| Formula | Space group | System | experiment | Method | Remark | Result |
|---|---|---|---|---|---|---|
| tetragonal Ca1 La1 S2 | P4/mmm | - | - | r2SCAN meta-GGA | - | energy above the convex hull 52 meV atom⁻¹; E_coh 5.38 eV atom⁻¹; DOS(EF) 0.31 per eV per atom; Sommerfeld parameter γ from the bare DOS at EF 2.92 mJ/(mol K²); mass per unit volume 4.12 g/cm3 |
| cubic Fe | Fm-3m | strained +1.2% in shear between [001] and [110] | unstrained Fe (α, Im-3m): Sommerfeld coefficient = 5.02 mJ/(mol K²) (low-temperature heat capacity) | PBEsol+DMFT | - | linear specific heat coefficient γ 7.228 mJ/(mol K²) |
| orthorhombic Cu4 Se5 Te1 | Pmmn | - | - | r2SCAN meta-GGA | - | energy above the convex hull 101 meV atom⁻¹; E_coh 3.11 eV atom⁻¹; DOS(EF) 0.64 per eV per atom; Sommerfeld parameter γ from the bare DOS at EF 15.0 mJ/(mol K²); mass per unit volume 6.15 g/cm3; SOC-corrected formation energy -0.064 eV atom⁻¹ |
| Ta3Cr2 | I4/mmm | +1.2% biaxial strain in the (001) plane | - | PBEsol+DMFT | - | linear specific heat coefficient γ 16.065 mJ/(mol K²) |
| a-SnO2–GeO2–WO3 (51 mol% SnO2, 29 mol% GeO2, 20 mol% WO3) | - | - | - | r²SCAN+rVV10 | a learned potential made the glass | lattice vibrational entropy at 300 K 2.38 k_B per atom; energy of zero-point motion 73.6 meV atom⁻¹ |
| orthorhombic Co1 Sn2 Y6 | Imm2 | - | - | r2SCAN meta-GGA | - | energy above the convex hull 52 meV atom⁻¹; E_coh 4.49 eV atom⁻¹; DOS(EF) 0.39 per eV per atom; Sommerfeld parameter γ from the bare DOS at EF 8.28 mJ/(mol K²); mass per unit volume 5.56 g/cm3; SOC-corrected formation energy -0.494 eV atom⁻¹ |
| cubic B6 Ho1 | Pm-3m | element: Ho | - | a learned potential, harmonic, on a structure that the potential relaxed and DFT didn't | - | MLIP ratio of the top to the bottom of the first phonon gap (1 if gapless) 1.86; ZPE (MLIP) 113.3 meV atom⁻¹; harmonic lattice entropy at 298 K from ML force field phonons 100.1 J/(mol K); average vibrational frequency of Ho from a machine-learning potential 57 cm-1; √⟨u²⟩ per Cartesian direction for Ho at T = 298 K (machine-learned force field) 0.119 Å |
| rhombohedral Cr1 Hf2 Mn3 | R-3m | - | - | r2SCAN meta-GGA | - | energy above the convex hull 0.0 meV atom⁻¹; E_coh 4.46 eV atom⁻¹; DOS(EF) 0.58 per eV per atom; Sommerfeld parameter γ from the bare DOS at EF 8.22 mJ/(mol K²); mass per unit volume 10.23 g/cm3; SOC-corrected formation energy -0.149 eV atom⁻¹ |
| monoclinic K2 S3 Te1 | P21/c | - | - | a learned potential, harmonic, on a structure that the potential relaxed and DFT didn't | - | MLIP ratio of the top to the bottom of the first phonon gap (1 if gapless) 1.06; ZPE (MLIP) 30.3 meV atom⁻¹; harmonic lattice entropy at 298 K from ML force field phonons 223.8 J/(mol K) |
| BaSrNiSbO6 | F-43m | -1% biaxial strain in the (001) plane | - | PBEsol+DMFT | - | linear specific heat coefficient γ 11.10 mJ/(mol K²) |
| monoclinic Ca2 Mg1 Mn1 Se4 | P2/m | - | - | r2SCAN meta-GGA | - | phonon contribution to the entropy (T = 50 K) 27.2 J/(mol K); phonon contribution to the entropy (T = 100 K) 97.6 J/(mol K); phonon contribution to the entropy (T = 200 K) 210.4 J/(mol K); phonon contribution to the entropy (T = 298 K) 284.8 J/(mol K); phonon contribution to the entropy (T = 600 K) 420.8 J/(mol K); phonon contribution to the entropy (T = 1000 K) 521.6 J/(mol K) |
| tetragonal Al1 Co2 Si1 | P4/mmm | - | - | r2SCAN meta-GGA | - | energy above the convex hull 0.0 meV atom⁻¹; E_coh 4.94 eV atom⁻¹; DOS(EF) 0.24 per eV per atom; Sommerfeld parameter γ from the bare DOS at EF 2.28 mJ/(mol K²); mass per unit volume 6.59 g/cm3 |
| tetragonal B4 Nd1 Rh4 | P42/nmc | - | - | r2SCAN meta-GGA | - | constant-volume heat capacity at 50 K 40.5 J/(mol K); constant-volume heat capacity at 100 K 95.4 J/(mol K); constant-volume heat capacity at 200 K 158.4 J/(mol K); constant-volume heat capacity at 298 K 187.2 J/(mol K); constant-volume heat capacity at 600 K 213.3 J/(mol K); constant-volume heat capacity at 1000 K 220.5 J/(mol K) |
| tetragonal Al2 Ga2 Sr1 | P4/nmm | - | - | r2SCAN meta-GGA | - | energy above the convex hull 27 meV atom⁻¹; E_coh 3.34 eV atom⁻¹; DOS(EF) 0.19 per eV per atom; Sommerfeld parameter γ from the bare DOS at EF 2.20 mJ/(mol K²); mass per unit volume 4.40 g/cm3 |
| CaF2-type FeSi2 | - | (110) slab, 7.6 Å thick layer | - | PBEsol+DMFT | - | linear specific heat coefficient γ 6.360 mJ/(mol K²) |
| HfZrTi | P-6m2 | - | - | r2SCAN meta-GGA | - | energy above the convex hull 47 meV atom⁻¹; E_coh 5.56 eV atom⁻¹; DOS(EF) 0.86 per eV per atom; Sommerfeld parameter γ from the bare DOS at EF 6.06 mJ/(mol K²); mass per unit volume 8.42 g/cm3; SOC-corrected formation energy 0.020 eV atom⁻¹ |